Calculated properties

According to DFT-r2SCAN, the (10-11) surface plane of Ba3O9Pt2Ti (P63/mmc, #194) (on: cation) (remark: with the H2O and NH3 split) has an E_ads(H2O) − E_ads(NH3) on a metal or metalloid ion of -0.12 eV.